Computed values

According to r²SCAN+rVV10, GaTiAsO6 [Pnc2] has a magnetic moment of 0.0 μB/atom.

According to r2SCAN, CeMgTeO6 [P-31c] has a volume of 13 Å³/atom.

According to PBEsol, Te substituting for P in Ni8In2P [P4/mmm] (1 in 4) has a density of states within about 0.4 eV of the Fermi level of 0.842 states/eV per atom.

At the r2SCAN level, Ca1 Ge1 Pt1 Si2 [I4mm] shows a states at Fermi level with spin-orbit coupling of 0.25 per eV per atom.